Computed values

Q: What does r2SCAN give for Nb2GaC MAX phase (space group P63/mmc)?
A: The lightness in the CIE L*a*b* color space is 75, the CIELAB a* (+ red, − green) is -1, the b* coordinate in CIELAB colour space is -1 and the CIELAB chroma C* is 1.